At the r2SCAN meta-GGA level, orthorhombic ScNbB3 [Cmcm] shows a plasma frequency of 4.59 eV, a rms Fermi velocity of 5.36 ×10⁵ m/s, a resistivity times mean free path of 13.2 ×10⁻¹⁶ Ω m², a lowest plasma frequency of 3.68 eV, a highest plasma frequency of 5.90 eV and a resistivity times mean free path along best axis of 7.98 ×10⁻¹⁶ Ω m². According to r2SCAN+rVV10 shifted to the HSE06 gap, triclinic C14H10N2O2 [P-1] has a refractive index at 589 nm (at 37° from a) of 1.60, a refractive index at 589 nm (at 10° from b) of 1.98 and a refractive index at 589 nm (at 54° from a) of 3.07. According to r2SCAN meta-GGA, Cs2RbPO4 [Imm2] has an energy above hull of 37 meV/atom, a cohesive energy of 4.42 eV/atom and a density of 4.27 g/cm³. At the r2SCAN+rVV10 level, triclinic C26H24N2O10S2Zn [P-1] shows an energy above hull of 211 meV/atom, a cohesive energy of 5.00 eV/atom and a density of 1.76 g/cm³. At the PET-OMAD-S (machine-learned potential) level, monoclinic InBiO4 [P2/c] shows a lowest optical phonon at the zone centre (negative if imaginary) of 98.84 cm⁻¹. According to r2SCAN meta-GGA, HfNb [P21/m] has a field gradient Vzz (Hf) of -3.84 ×10²¹ V/m², a field gradient's asymmetry (Hf) of 0.07, a quadrupole coupling size (Hf) of 313 MHz, a highest NQR line (Hf) of 67.0 MHz, a field gradient Vzz (Nb) of -3.14 ×10²¹ V/m² and a field gradient's asymmetry (Nb) of 0.93. At the r2SCAN+U and HSE06 level, monoclinic ZnNiAlO4 [C2/c] shows a highest polar longitudinal frequency of 749 cm-1. At the r2SCAN meta-GGA level, Ca4Ag2AuIn [R-3m] shows a states at the Fermi level per eV per atom of its element (Ca 3d) of 0.37, a states at the Fermi level per eV per atom of its element (Ag 4d) of 0.029, a states at the Fermi level per eV per atom of its element (Au 5d) of 0.038, a states at the Fermi level per eV per atom of its element (In 5s) of 0.021 and a states at the Fermi level per eV per atom of its element (In 5p) of 0.81.